Simulation summary

* Cu2Y3Zn4 in C2/m: r2SCAN wavelength of the reflectance dip 410 nm, dip reflectance 28 %
* Y2Ni2SiC in Immm: r2SCAN wavelength of the reflectance dip 690 nm, dip reflectance 40 %
* GaRhSb in F-43m: r2SCAN wavelength of the reflectance dip 620 nm, dip reflectance 48 %
* Ca2Ni2GeSi in P4mm: r2SCAN wavelength of the reflectance dip 660 nm, dip reflectance 45 %
* Au4La2SbSn in P-3m1: r2SCAN wavelength of the reflectance dip 510 nm, dip reflectance 45 %
* IrPd5Sc6 in Cmmm: r2SCAN wavelength of the reflectance dip 420 nm, dip reflectance 24 %
* AuCZr3 in Cmcm: r2SCAN wavelength of the reflectance dip 390 nm, dip reflectance 36 %
* As2PtS3Sc6 in C2/m: r2SCAN wavelength of the reflectance dip 420 nm, dip reflectance 30 %
* CaS3Y2 in P-3m1: r2SCAN wavelength of the reflectance dip 400 nm, dip reflectance 5 %
* MoTi2V in Fm-3m: r2SCAN wavelength of the reflectance dip 470 nm, dip reflectance 51 %
* AuSi3Sr in I4mm: r2SCAN wavelength of the reflectance dip 690 nm, dip reflectance 49 %
* Ag3InZn3 in P63/m: r2SCAN wavelength of the reflectance dip 650 nm, dip reflectance 66 %
* GaZr5 in P4/mmm: r2SCAN wavelength of the reflectance dip 460 nm, dip reflectance 49 %
* LaTiB4 in P6/mmm: r2SCAN wavelength of the reflectance dip 610 nm, dip reflectance 51 %
* BaMgSn3 in I4mm: r2SCAN wavelength of the reflectance dip 600 nm, dip reflectance 51 %
* As3GaPd4Sr2 in P-4m2: r2SCAN wavelength of the reflectance dip 410 nm, dip reflectance 23 %
* ScRh2Sb in Fm-3m: r2SCAN wavelength of the reflectance dip 540 nm, dip reflectance 39 %
* Rh2Ti3Zn in P-3m1: r2SCAN wavelength of the reflectance dip 490 nm, dip reflectance 45 %
* Ba3LaAg4 in P4/mmm: r2SCAN wavelength of the reflectance dip 570 nm, dip reflectance 32 %
* Al4SrZn2 in Cmmm: r2SCAN wavelength of the reflectance dip 580 nm, dip reflectance 69 %
* Ag3BaY2 in P4/mmm: r2SCAN wavelength of the reflectance dip 600 nm, dip reflectance 28 %
* BaSr2Au6 in P6/mmm: r2SCAN wavelength of the reflectance dip 420 nm, dip reflectance 29 %
* CSnV2 in R-3m: r2SCAN wavelength of the reflectance dip 420 nm, dip reflectance 44 %
* Ga3InNb12 in Pmmm: r2SCAN wavelength of the reflectance dip 480 nm, dip reflectance 53 %
* HfIn2Pd4Zr in P-6m2: r2SCAN wavelength of the reflectance dip 710 nm, dip reflectance 26 %
* Ba4SrAl5Ge in P-6m2: r2SCAN wavelength of the reflectance dip 460 nm, dip reflectance 47 %
* NiTe5Y6 in C2/m: r2SCAN+rVV10 wavelength of the reflectance dip 650 nm, dip reflectance 25 %
* Sc2ZrZnC in P4/mmm: r2SCAN wavelength of the reflectance dip 630 nm, dip reflectance 40 %
* Co3InS2Sn in R-3m: r2SCAN wavelength of the reflectance dip 480 nm, dip reflectance 39 %
* ScY4Zn5 in P4/mmm: r2SCAN wavelength of the reflectance dip 400 nm, dip reflectance 46 %
* Ca4CuAg3 in Pmm2: r2SCAN wavelength of the reflectance dip 720 nm, dip reflectance 66 %
* In3Y2Zn in P63/mmc: r2SCAN wavelength of the reflectance dip 400 nm, dip reflectance 50 %